Calculated properties

crystal; symmetry; expt.; method; result
MgCo₆As₄ (magnesium cobalt arsenide); P6̄m2, no. 187; -; r²SCAN; "modulus of rigidity 74.2 GPa; tensile modulus 192 GPa; Poisson ratio (ν) 0.29; crystal density 7.97 g/cc; bulk modulus 154 GPa; universal anisotropy index A^U 0.06"
Hf-Ti-Fe compound HfTiFe; Imma, no. 74; -; r²SCAN; "modulus of rigidity 55.9 GPa; tensile modulus 146 GPa; Poisson ratio (ν) 0.30; crystal density 9.53 g/cc; bulk modulus 122 GPa; universal anisotropy index A^U 0.63"
K₂CO₃; P2₁/c, no. 14; density 2.428 g/cm³ (monoclinic); r²SCAN; "modulus of rigidity 13.4 GPa; tensile modulus 35.1 GPa; Poisson ratio (ν) 0.31; crystal density 2.47 g/cc; bulk modulus 25.6 GPa; universal anisotropy index A^U 2.9"
Ti₅V₂FeC₈ (titanium vanadium iron carbide); I4/mmm, no. 139; -; r²SCAN; "modulus of rigidity 202 GPa; tensile modulus 488 GPa"
Mg-Nb-Rh compound Mg₄NbRh₅; P4/mmm, no. 123; -; r²SCAN; "modulus of rigidity 63.5 GPa; tensile modulus 164 GPa; Poisson ratio (ν) 0.29; crystal density 7.73 g/cc; bulk modulus 133 GPa; universal anisotropy index A^U 0.27"
Sr₂Pd₂Sb (strontium palladium antimonide); C2/c, no. 15; -; r²SCAN+rVV10; "modulus of rigidity 26.8 GPa; tensile modulus 70.6 GPa; Poisson ratio (ν) 0.32; crystal density 6.86 g/cc; bulk modulus 63.8 GPa; universal anisotropy index A^U 0.18"
LiCu₄Mg₅(SO₄)₅F₅; P1̄, no. 2; -; r²SCAN; "modulus of rigidity 34 GPa; tensile modulus 86 GPa"
Ca2Ni4CuGe3; P-4m2; -; r²SCAN; "modulus of rigidity 34.4 GPa; tensile modulus 93.4 GPa; Poisson ratio (ν) 0.36; crystal density 6.26 g/cc; bulk modulus 108 GPa; universal anisotropy index A^U 1.2"
Hg₃CdSe₄ (mercury cadmium selenide); Pmn2₁, no. 31; -; r²SCAN+rVV10; "modulus of rigidity 12.5 GPa; tensile modulus 34.7 GPa; Poisson ratio (ν) 0.39; crystal density 7.40 g/cc; bulk modulus 52.5 GPa; universal anisotropy index A^U 0.34"
La-Mg-Rh-In compound LaMgRhIn₃; Pmma, no. 51; -; r²SCAN; "modulus of rigidity 39.8 GPa; tensile modulus 101 GPa; Poisson ratio (ν) 0.27; crystal density 7.40 g/cc; bulk modulus 74.8 GPa; universal anisotropy index A^U 0.81"
Sc-Mg-In compound Sc₃MgIn₄; I4/mmm, no. 139; -; r²SCAN; "modulus of rigidity 43.5 GPa; tensile modulus 107 GPa; Poisson ratio (ν) 0.23; crystal density 5.80 g/cc; bulk modulus 67.4 GPa; universal anisotropy index A^U 0.12"
Nb5CrMn4; P4/mmm; -; r²SCAN; "modulus of rigidity 97.7 GPa; tensile modulus 255 GPa; Poisson ratio (ν) 0.31; crystal density 8.52 g/cc; bulk modulus 218 GPa; universal anisotropy index A^U 0.65"
Mg2Ti4CN; P-3m1; -; r²SCAN; "modulus of rigidity 69.3 GPa; tensile modulus 172 GPa; Poisson ratio (ν) 0.24; crystal density 3.67 g/cc; bulk modulus 108 GPa; universal anisotropy index A^U 0.99"
KBaSr₂Sc₂W₂O₁₂; P4̄m2, no. 115; -; r²SCAN+rVV10; "modulus of rigidity 100 GPa; tensile modulus 251 GPa"
BaAg4Ge2; Cmmm; -; r²SCAN; "modulus of rigidity 28.6 GPa; tensile modulus 75.1 GPa; Poisson ratio (ν) 0.31; crystal density 7.88 g/cc; bulk modulus 67.4 GPa; universal anisotropy index A^U 0.73"
Nd-Ni-Al compound NdNi₂Al₃; P6/mmm, no. 191; -; r²SCAN; "modulus of rigidity 72.4 GPa; tensile modulus 180 GPa; Poisson ratio (ν) 0.24; crystal density 5.81 g/cc; bulk modulus 117 GPa; universal anisotropy index A^U 0.06"
Sc₂GaTe (scandium gallium telluride); Cmcm, no. 63; -; r²SCAN; "modulus of rigidity 43 GPa; tensile modulus 107 GPa"
La₂CoHfO₆ (lanthanum cobalt hafnium oxide); P2₁/c, no. 14; -; r²SCAN+U; "modulus of rigidity 66 GPa; tensile modulus 173 GPa"
Nb₂N₃ (niobium nitride); P4₂/nmc, no. 137; -; r²SCAN; "modulus of rigidity 173 GPa; tensile modulus 441 GPa"
Ti-Cr-Co compound TiCr₂Co₉; R3m, no. 160; -; r²SCAN; "modulus of rigidity 96.2 GPa; tensile modulus 243 GPa; Poisson ratio (ν) 0.26; crystal density 8.44 g/cc; bulk modulus 170 GPa; universal anisotropy index A^U 0.36"
BaNiRhAs₂ (barium nickel rhodium arsenide); I4̄m2, no. 119; -; r²SCAN; "modulus of rigidity 22.7 GPa; tensile modulus 61.4 GPa; Poisson ratio (ν) 0.35; crystal density 7.10 g/cc; bulk modulus 70.3 GPa; universal anisotropy index A^U 2.1"
Mg3MoN4; Pmn21; -; r²SCAN; "modulus of rigidity 59.5 GPa; tensile modulus 154 GPa; Poisson ratio (ν) 0.30; crystal density 3.65 g/cc; bulk modulus 126 GPa; universal anisotropy index A^U 0.22"
GdFe₂Ge₂ (gadolinium iron germanide); I4/mmm, no. 139; -; r²SCAN; "modulus of rigidity 60.2 GPa; tensile modulus 153 GPa; Poisson ratio (ν) 0.27; crystal density 8.14 g/cc; bulk modulus 112 GPa; universal anisotropy index A^U 0.25"
BaCo₂V₂O₈ (barium cobalt vanadium oxide); I4₁/acd, no. 142; -; r²SCAN+U; "modulus of rigidity 47.4 GPa; tensile modulus 122 GPa; Poisson ratio (ν) 0.29; crystal density 4.93 g/cc; bulk modulus 97.0 GPa; universal anisotropy index A^U 0.11"